Computed values

trigonal HoTmGeBr2 (No. 156) was studied in r2SCAN+rVV10 (remark: 4f levels left out), where its energy above the convex hull equals 0.0 meV/atom and its mass density equals 6.76 g/cc.